Simulation summary

Calculations on NiWO4 (P2/c) with MS2 yield a volume of the unit cell of 126.6 Å³ and a number of atoms in the cell of 12.

With r2SCAN+rVV10, we obtain for Sc4GeTe7 (P-3m1) a volume of the unit cell (Z = 1) of 355.3 Å³.

With PBE, we obtain for rock salt SiC (Fm-3m) a volume of the unit cell (Z = 4) of 66.92 Å³.

With PBEsol, we obtain for ordered CdS0.8Se0.2 (Imm2) a volume of the unit cell of 506.9 Å³, a number of atoms in the cell of 20 and a volume per atom of 25.34 Å³.

With PET-OMat-S (machine-learned potential), we obtain for CaCo2Pb2 (I4/mmm) a volume of the unit cell (Z = 2) of 221.5 Å³.

Calculations on CuTi2Ge (P4/mmm) with HSEsol yield a volume of the unit cell (4 atoms) of 57.33 Å³.

Calculations on Bi2Ag3KRb2 (R-3m) with PBEsol yield a volume of the unit cell (hexagonal axes, 24 atoms) of 790.6 Å³ and a volume per atom of 32.94 Å³.

Calculations on Li4HfS4 (I-42m) with PBEsol yield a volume of the unit cell of 382.2 Å³ and a number of atoms in the cell of 18.